## Cr$_{2}$AlB$_{2}$ (P4/mbm)
r2SCAN results
mean ε2 over 800–2500 nm (interband only, no Drude term): 16

## Ta2Ni9Zn (P4/mmm)
r2SCAN results
mean ε2 over 800–2500 nm (interband only, no Drude term): 42

## TiVMnCo (P4mm)
r2SCAN results
mean ε2 over 800–2500 nm (interband only, no Drude term): 24

## VNi$_{3}$Al$_{2}$ (P4/mmm)
r2SCAN results
mean ε2 over 800–2500 nm (interband only, no Drude term): 37

## ZrTaC (Pmmn)
r2SCAN results
mean ε2 over 800–2500 nm (interband only, no Drude term): 26

## La$_{3}$Pd$_{2}$PtIn$_{3}$ (P$\bar{6}$2m)
r2SCAN results
mean ε2 over 800–2500 nm (interband only, no Drude term): 30

## La$_{3}$Rh$_{9}$B$_{2}$As (P$\bar{3}$m1)
r2SCAN results
mean ε2 over 800–2500 nm (interband only, no Drude term): 21

## HfTiSi$_{2}$ (P2$_{1}$/m)
r2SCAN results
mean ε2 over 800–2500 nm (interband only, no Drude term): 41

## Pd$_{4}$Cu$_{3}$Zn$_{2}$ (P$\bar{3}$m1)
r2SCAN results
mean ε2 over 800–2500 nm (interband only, no Drude term): 19

## Sr2ScRh4Sn3 (P-4m2)
r2SCAN results
mean ε2 over 800–2500 nm (interband only, no Drude term): 32

## Ta5Ir4Pd (P4/mmm)
r2SCAN results
mean ε2 over 800–2500 nm (interband only, no Drude term): 27

## Th$_{2}$ScAl$_{3}$ (P6$_{3}$/mmc)
r2SCAN results
mean ε2 over 800–2500 nm (interband only, no Drude term): 60

## Ta$_{5}$NiRu$_{6}$ (Immm)
r2SCAN results
mean ε2 over 800–2500 nm (interband only, no Drude term): 34

## YAgAl$_{2}$ (Cmcm)
r2SCAN results
mean ε2 over 800–2500 nm (interband only, no Drude term): 28

## Ba2PdPtGa6 (R-3m)
r2SCAN results
mean ε2 over 800–2500 nm (interband only, no Drude term): 36

## Ba$_{3}$Pt$_{2}$Bi$_{3}$ (Cmcm)
r2SCAN+rVV10 results
mean ε2 over 800–2500 nm (interband only, no Drude term): 16

## GeAsTe3 (P21/m)
r2SCAN+rVV10 results
mean ε2 over 800–2500 nm (interband only, no Drude term): 22

## TiPdGe (P$\bar{6}$2m)
r2SCAN results
mean ε2 over 800–2500 nm (interband only, no Drude term): 38

## ScMo6S8 (R-3)
r2SCAN results
mean ε2 over 800–2500 nm (interband only, no Drude term): 6.0

## DyVB$_{4}$ (Pbam)
r2SCAN results
mean ε2 over 800–2500 nm (interband only, no Drude term): 27

## Ir$_{5}$CuGa$_{4}$ (P4/mmm)
r2SCAN results
mean ε2 over 800–2500 nm (interband only, no Drude term): 25

## NiCu$_{2}$Au (Pmmm)
r2SCAN results
mean ε2 over 800–2500 nm (interband only, no Drude term): 36

## Pd$_{6}$Ag$_{5}$Au (Cmmm)
r2SCAN results
mean ε2 over 800–2500 nm (interband only, no Drude term): 17

## YFe$_{2}$P$_{2}$ (I4/mmm)
r2SCAN results
mean ε2 over 800–2500 nm (interband only, no Drude term): 30